{"formula": "Ta3B4", "sg": "Immm", "xc": "DFT-r2SCAN", "energy below which phonons contribute half of the electrical resistivity at 77 K [meV]": 20}